First-principles data

| crystal | space group | theory | remark | result |
|---|---|---|---|---|
| AuSbO2 | R-3m | r2SCAN meta-GGA | - | cell volume (hexagonal axes) 206.6 Å³; number of atoms in the cell 12 |
| Li2TeS4 | I-42m | rev-vdW-DF2 | doubtful: two programs disagree under rev-vdW-DF2 | cell volume 333.8 Å³; number of formula units Z 2; volume per atom 23.84 Å³ |
| Ca3CoFe4O12 | I41/acd | r2SCAN+U | - | cell volume 1878 Å³; number of atoms in the cell 160 |
| PtNi3SiGe3 | Pm | MACE-MPA-0 (machine-learned potential) | - | cell volume 113.2 Å³; number of atoms in the cell 8 |
| Ba4HfZrO8 | Cmmm | DFT (PBEsol) | - | cell volume (28 atoms) 464.7 Å³ |
| ZrPd2Ga | Fm-3m | HSE12 | - | cell volume 262.6 Å³; number of formula units Z 4 |
| CdZn2PBr3 | Pm | HSE06 hybrid DFT | - | cell volume 200.4 Å³; number of formula units Z 1 |
| HfAg | P4/nmm | r2SCANh | - | cell volume 77.40 Å³; number of atoms in the cell 4 |
| SrCaPbTiO6 | I-4 | LDA+U | - | cell volume 252.1 Å³; number of formula units Z 2 |
| ScGaAl6N8 | C2/m | DFT (PBEsol) | - | cell volume 283.5 Å³; number of formula units Z 2 |
| FeNi2Zn | P4/mmm | r2SCAN meta-GGA | - | cell volume 45.72 Å³; number of formula units Z 1 |
| Sc2SbO | Pmmn | r2SCAN meta-GGA | - | cell volume 144.2 Å³; number of atoms in the cell 8 |
| TiRhGa | P63/mmc | r2SCAN+D3(BJ) | - | cell volume (Z = 2) 85.54 Å³ |
| Mg8Sn3Ge | Pm-3m | PET-OMAD-S (machine-learned potential) | - | cell volume (12 atoms) 294.1 Å³; volume per atom 24.51 Å³ |
| Hf2TiO6 | P212121 | HSE06 hybrid DFT | - | cell volume 400.7 Å³; number of formula units Z 4; volume per atom 11.13 Å³ |
| Y6In3PN2 | C2/m | HSE06 hybrid DFT | - | cell volume 545.1 Å³; number of atoms in the cell 24 |
| PdPt2Si2 | P4/mbm | DFT (PBEsol) | - | cell volume 142.0 Å³; number of formula units Z 2; volume per atom 14.20 Å³ |
| δ-Ni2Al3 | P-3m1 | r2SCAN meta-GGA | - | cell volume (Z = 1) 67.60 Å³; volume per atom 13.52 Å³ |
| LaLuGa2O6 | I-42m | DFT (PBEsol) | - | cell volume 222.7 Å³; number of atoms in the cell 20 |
| SrCaNi8Sn4 | I422 | PET-OMat-S (machine-learned potential) | - | cell volume 475.4 Å³; number of formula units Z 2 |
| Mg4SeTe3 | R3m | r2SCAN meta-GGA | - | cell volume (hexagonal axes, 24 atoms) 763.5 Å³; volume per atom 31.81 Å³ |
| MgCdZn3SSe4 | Cm | HSE06 hybrid DFT | - | cell volume 483.8 Å³; number of formula units Z 2; volume per atom 24.19 Å³ |
| FePdS2 | P-6m2 | MACE-MPA-0 (machine-learned potential) | - | cell volume 61.42 Å³; number of atoms in the cell 4 |
| Pb2ZnSeS2 | C2/c | DFT (PBEsol) | - | cell volume (24 atoms) 562.0 Å³ |